First-principles data

formula, symmetry, case, method, remark, binding energy of a single interstitial Cl atom [eV]
C₄Hf₃Mo, R3̄m, Clᵢ, r²SCAN, "with one C atom pushed out of its site, with the framework broken", -2.16